DFT results

Task: estimate the r2SCAN with HSE06's shift result for Si0.74Mg0.19B0.07O1.78 glass (remark: a learned potential made the glass).
Answer: calculated Tauc gap 6.679 eV and index of refraction (n) for 633 nm light 1.484

Q: What does r2SCAN give for Tl2Pt2O7 in Fd-3m (at 300 K)?
A: The median phonon mean free path for heat conduction is 91 nm, the median group velocity vg of the heat carriers is 2.7 km/s and the median phonon lifetime (heat-carrying modes) is 38 ps.

Q: What does r2SCAN+rVV10 give for BaCaCdSb2 in Cmc21?
A: The mh* (∥ c) is 0.16 m_0, the hole effective mass along a is 0.63 m_0 and the hole effective mass along b is 0.67 m_0.

Q: What does r2SCAN give for AsLaNiPdSb in P4/nmm?
A: The unscreened free-electron (Drude) plasma energy is 3.64 eV, the smallest eigenvalue of the unscreened plasma frequency tensor is 2.68 eV, the ħω of the lowest plasmon is 14.71 eV, the opaque-surface solar absorptance α_sol is 47 %, the VLT (10 nm film) is 31 % and the hyperbolic window width is 0.00 eV.

Task: estimate the BLYP result for Ru substituting for Ta (RuTa) (3-fold site) in Ba5O15Ta4 in P-3m1 (1 in every 4 substituted).
Answer: calculated energy separation between the highest filled and lowest empty states 0.751 eV

Q: What does r2SCAN give for Cu2La2O5 in Pbam?
A: The electron effective mass m* is 1.70 m_0.

Q: What does r2SCAN give for CIrV2 in R3m?
A: The density of states at the Fermi level with spin-orbit coupling is 0.40 per eV per atom and the cohesive energy per atom with spin-orbit coupling (SOC) is 6.42 eV/atom.

Q: What does r2SCAN give for Mg2S4Sn in Pnma?
A: The conduction-band effective mass along c is 0.57 m_0, the me* along b is 0.59 m_0 and the electron effective mass along the a axis is 2.4 m_0.

Q: What does r2SCAN+U give for Ag5Cu3O16P4 in C2/c?
A: The shortest P–O distance is 1.52 Å, the shortest Cu–O distance is 1.92 Å and the shortest Ag–O distance is 2.21 Å.

Q: What does r2SCAN+rVV10 and r2SCAN give for AsCdPSn in I212121?
A: The peak electromechanical coupling k² of the shear thickness mode is 0.1 %, the maximum clamped-film piezoelectric constant e31,f is 0.08 C m⁻² and the highest piezoelectric harvester figure of merit is 0 GPa.

Q: What does r2SCAN+rVV10 give for CLa6Se5 in C2/m?
A: The average Bader charge of La is 1.57 e, the average Bader charge of C is -2.16 e and the average Bader charge of Se is -1.45 e.

Task: estimate the r2SCAN result for AuCa2Ga3Zn4 in P-4m2.
Answer: real part of the dielectric function at 633 nm -5.6 and imaginary part of the dielectric constant at a wavelength of 633 nm 15

Q: What does r2SCAN give for a random alloy of Co21GaTiB6 in Fm-3m?
A: The atomic volume is 9.7 A^3/atom.

Q: What does r2SCAN with HSE06 band edges give for an interstitial H atom (H(i)) in ordered In1.75Ga0.25O3 in C2/c (in the growth limit that most favours this defect)?
A: The ΔEf(q = +1) with the Fermi energy at the VBM is -1.87 eV and the ΔEf(q = 0) with the Fermi energy at the VBM is 0.77 eV.

Task: estimate the r2SCAN result for Fe2HfSi2 in I4/mmm.
Answer: electric field gradient (EFG) Vzz at hafnium nuclei 3.05 ×10²¹ V/m², EFG asymmetry parameter η at the Hf site 0.00, size of the Hf NMR quadrupolar coupling CQ 248 MHz, maximum hafnium nuclear quadrupole resonance (NQR) frequency 53.2 MHz, electric field gradient (EFG) Vzz at iron nuclei 1.60 ×10²¹ V/m² and EFG asymmetry parameter η at the Fe site 0.00

Task: estimate the Boltzmann equation in r2SCAN result for ordered Cd0.75Zn0.25Se in I-42m (temperature: 300).
Answer: average lattice thermal conductivity at room temperature (r2SCAN) 5.43 W m⁻¹ K⁻¹, lattice contribution to the thermal conductivity along the least conducting axis at room temperature, calculated by solving the BTE with the r²SCAN functional 5.23 W m⁻¹ K⁻¹, κL,max/κL,min at room temperature (r2SCAN, BTE) 1.06, average frequency-normalised phonon linewidth at room temperature (Boltzmann transport, r2SCAN) 2.30 % and coherence fraction κC/(κP + κC) at room temperature from r2SCAN BTE calculations 2.01 %

Q: What does HSE06 give for CuNbZn2 in P4/mmm?
A: The elastic-constant Debye temperature TD is 381.3 K.

Q: What does r2SCAN+rVV10 give for Fm-3m Cu(111) on Pnma GeS(100)?
A: The shortest interatomic distance across the interface is 2.41 Å and the potential step due to the interface dipole is 0.738 eV.

Q: What does r2SCAN give for OY3 in P6322?
A: The d(log moment)/d(log volume) is -0.22 and the bulk modulus under hydrostatic loading is 69.6 GPa.

Task: estimate the r2SCAN+rVV10 result for the (0001) surface of Bi2Sn2Te2Se3 in P-3m1.
Answer: surface ionisation energy 5.10 eV

Task: estimate the PET-MAD-S 1.6+D3(BJ) (machine-learned potential) result for a sheet of TiCl2 in R3m (1 layer).
Answer: cleavage energy 0.33 J/m2

Q: What does r2SCAN+rVV10 give for a Ta(110)/LiGa(111) junction?
A: The work of separation W_sep is 2.33 J/m2, the shortest interatomic distance across the interface is 2.55 Å and the work function of the film minus that of the substrate is 1.82 eV.

Q: What does r2SCAN-L give for Cu2Ga4Pd2Y3 in Cm (+4.5% (001) biaxial strain)?
A: The calculated electronic band gap is 0.00 eV.

Q: What does r2SCAN give for Ni4Zn3 in R-3?
A: The unscreened free-electron (Drude) plasma energy is 3.92 eV, the smallest eigenvalue of the unscreened plasma frequency tensor is 3.43 eV, the ħω of the lowest plasmon is 14.10 eV, the −ε1/ε2 at 633 nm is 0.48, the opaque-surface solar absorptance α_sol is 38 % and the VLT (10 nm film) is 31 %.

Task: estimate the rVV10 result for GaGeSbSe4 in R3m.
Answer: enthalpy of formation -0.29 eV/atom

Q: What does r2SCAN give for Cd2NF in I41/amd?
A: The enthalpy of formation is -0.68 eV/atom.

Q: What does r2SCAN give for C3PTi4 in R-3m?
A: The Fermi-level density of states is 0.22 per eV per atom.

Task: estimate the r2SCAN result for CuLa3Zn2 in P4/mmm.
Answer: real part of the dielectric function at 633 nm -4.2 and imaginary part of the dielectric constant at a wavelength of 633 nm 21

Q: What does PBEsol give for N4Nb2TaZr in P4mm?
A: The frequency of the lowest Γ-point optical mode (negative values denote imaginary frequencies) is 69.82 cm⁻¹.

Task: estimate the rev-vdW-DF2 result for 1T-HfS2 in P-3m1 (+0.75% (0001) biaxial strain).
Answer: frequency of the lowest Γ-point optical mode (negative values denote imaginary frequencies) 146.3 cm⁻¹, average κL at room temperature 11.35 W m⁻¹ K⁻¹, lattice thermal conductivity κ⊥ (normal to c) at room temperature 15.70 W m⁻¹ K⁻¹, c-axis component of the lattice thermal conductivity tensor at room temperature 2.645 W m⁻¹ K⁻¹ and orientation-averaged phonon thermal conductivity at room temperature for isotopically pure material 11.43 W m⁻¹ K⁻¹

Q: What does r2SCAN give for FeGaTa4 in P4/mcc?
A: The single-crystal elastic constant C11 is 338 GPa, the single-crystal elastic constant C12 is 135 GPa, the single-crystal elastic constant C13 is 124 GPa, the single-crystal elastic constant C33 is 370 GPa, the single-crystal elastic constant C44 is 126 GPa and the single-crystal elastic constant C66 is 115 GPa.

Q: What does r2SCAN+U give for GeO4V in Cmmm (at 300 kelvin)?
A: The lattice thermal conductivity κL in the a direction is 23 W m⁻¹ K⁻¹, the κL along b is 26 W m⁻¹ K⁻¹ and the lattice thermal conductivity κl in the c direction is 36 W m⁻¹ K⁻¹.